Crystal & Functional & Volume of the unit cell [Å³] & Number of formula units Z \\
\hline
cubic TeZn & r2SCAN+rVV10 & 225.8 & 4 \\